| Compound | Space group | Method | Volume of the conventional unit cell [Å³] | Number of atoms in the cell |
|---|---|---|---|---|
| BaCaPbBi | Pmmm | PET-OMAD-S (machine-learned potential) | 133.4 | 4 |